Calculated properties

zinc-blende InSb / PET-OMat-S (machine-learned potential) / cell volume (8 atoms) 292.0 Å³
PbTiO3 (R3m, No. 160) / PBE / cell volume (hexagonal axes) 194.0 Å³ / number of atoms in the cell 15
CsAg2RhF6 (R-3, No. 148) / PET-OMat-S (machine-learned potential) / cell volume (hexagonal axes, Z = 3) 555.5 Å³
Hg4MgS5 (R3m, No. 160) / r2SCAN / cell volume (hexagonal axes) 760.3 Å³ / number of formula units Z 3